First-principles data

We ran r2SCAN on Mg₄RhIrGe₂ (space group P6̄m2, #187) and found that its energy above hull is 1 meV/atom, its cohesive energy is 3.92 eV/atom, its states at Fermi level is 0.25 per eV per atom, its unenhanced Sommerfeld coefficient is 4.64 mJ/(mol K²), its density is 6.45 g/cm³ and its formation energy with spin-orbit coupling is -0.516 eV/atom.

When PdAu₂Sn₆ (space group C2/m, #12) is calculated with r2SCAN, the energy above hull is 104 meV/atom, the cohesive energy is 3.47 eV/atom, the states at Fermi level is 0.34 per eV per atom, the unenhanced Sommerfeld coefficient is 7.20 mJ/(mol K²), the density is 8.58 g/cm³ and the formation energy with spin-orbit coupling is -0.078 eV/atom.